Calculated properties

Formula, Symmetry, Theory, Result
monoclinic Sn6Au3Rh, P2_1/c, r²SCAN, 4d-projected local density of states at the Fermi level per eV per rhodium atom 0.41; 5d-projected local density of states at the Fermi level per eV per gold atom 0.089; 5s-projected local density of states at the Fermi level per eV per tin atom 0.071; 5p-projected local density of states at the Fermi level per eV per tin atom 0.40
monoclinic CrWY2Si2C, Cm, r²SCAN, 4d-projected local density of states at the Fermi level per eV per yttrium atom 0.29; 5d-projected local density of states at the Fermi level per eV per tungsten atom 0.32; 3d-projected local density of states at the Fermi level per eV per chromium atom 0.69; 3p-projected local density of states at the Fermi level per eV per silicon atom 0.068; 2p-projected local density of states at the Fermi level per eV per carbon atom 0.053
monoclinic EuKSiSe4, P2_1/m, r²SCAN+rVV10, 5d-projected local density of states at the Fermi level per eV per europium atom 0.066; 4f-projected local density of states at the Fermi level per eV per europium atom 3.29; 3p-projected local density of states at the Fermi level per eV per silicon atom 0.016; 4p-projected local density of states at the Fermi level per eV per selenium atom 0.23
hexagonal Ta3SnS6, P6_3/mcm, r²SCAN, 5s-projected local density of states at the Fermi level per eV per tin atom 0.011; 5p-projected local density of states at the Fermi level per eV per tin atom 0.10; 5d-projected local density of states at the Fermi level per eV per tantalum atom 0.63; 3p-projected local density of states at the Fermi level per eV per sulfur atom 0.066
tetragonal Ru2LaSi2, I4/mmm, r²SCAN, 5d-projected local density of states at the Fermi level per eV per lanthanum atom 0.47; 4f-projected local density of states at the Fermi level per eV per lanthanum atom 0.059; 4d-projected local density of states at the Fermi level per eV per ruthenium atom 0.38; 3p-projected local density of states at the Fermi level per eV per silicon atom 0.18
hexagonal ZnPtMn, P-62m, r²SCAN, 3d-projected local density of states at the Fermi level per eV per manganese atom 0.41; 5d-projected local density of states at the Fermi level per eV per platinum atom 0.16; 3d-projected local density of states at the Fermi level per eV per zinc atom 0.010
NiIrO4, Cmmm, r²SCAN+U, 3d-projected local density of states at the Fermi level per eV per nickel atom 0.061; 5d-projected local density of states at the Fermi level per eV per iridium atom 0.60; 2p-projected local density of states at the Fermi level per eV per oxygen atom 0.21
monoclinic BiPt3Ba6, P2_1/m, r²SCAN, 5d-projected local density of states at the Fermi level per eV per barium atom 0.51; 5d-projected local density of states at the Fermi level per eV per platinum atom 0.044; 6s-projected local density of states at the Fermi level per eV per bismuth atom 0.022; 6p-projected local density of states at the Fermi level per eV per bismuth atom 0.20